With vdW-DF, we obtain for Cs1 I3 [I4/mmm] a unit cell volume (8 atoms) of 385.7 Å³.

Calculations on RhCuTe4 [P2/m] with HSE06 yield a unit cell volume of 153.0 Å³ and a number of atoms in the cell of 6.

Calculations on C4 Ti2 V3 [C2/m] with r²SCAN yield a unit cell volume of 184.7 Å³, a number of atoms in the cell of 18 and a volume per atom of 10.26 Å³.

With HISS, we obtain for Ga1 Mn1 [Pm3̄m] (remark: doubtful) a unit cell volume of 34.00 Å³ and a number of formula units Z of 1.

Calculations on CaCdPH [R-3m] with PBEsol yield a unit cell volume (hexagonal axes) of 438.3 Å³ and a number of formula units Z of 6.

With r2SCAN+D3(BJ), we obtain for Au1 Br1 Ga1 I3 [P1] a unit cell volume of 221.9 Å³ and a number of formula units Z of 1.

Calculations on TlAgPdF6 [P42nm] with r²SCAN yield a unit cell volume of 308.2 Å³ and a number of atoms in the cell of 18.

With PBEsol, we obtain for Nb1 Si4 Ti1 [C2/m] a unit cell volume (24 atoms) of 344.3 Å³.

With PET-OMat-S (machine-learned potential), we obtain for Hf3ZrN4 [C2/m] a unit cell volume of 188.4 Å³ and a number of formula units Z of 2.

Calculations on Li2FeCr3O8 [C2/m] with r²SCAN yield a unit cell volume of 275.5 Å³ and a number of atoms in the cell of 28.

With GFN1-xTB (tight binding), we obtain for C1 Ge13 [I4̄m2] a unit cell volume of 629.8 Å³ and a number of atoms in the cell of 28.

Calculations on wurtzite-stannite Cu₂CdGeS₄ [Pmn2₁] with HSEsol yield a unit cell volume (16 atoms) of 310.6 Å³.

With PET-OMAD-S (machine-learned potential), we obtain for Al3 Nb2 Pt3 [Pmmn] a unit cell volume of 247.8 Å³ and a number of formula units Z of 2.

Calculations on B1 Ca1 Pd3 [P4mm] with PET-OMat-S (machine-learned potential) yield a unit cell volume (Z = 1) of 79.75 Å³ and a volume per atom of 15.95 Å³.

Calculations on Ca1 Ge1 Rh1 [P2₁/c] with r²SCAN yield a unit cell volume of 239.0 Å³ and a number of atoms in the cell of 12.

With PET-OMAD-S (machine-learned potential), we obtain for ordered GaP₀.₅As₀.₅ [F4̄3m] a unit cell volume of 1368 Å³ and a number of atoms in the cell of 64.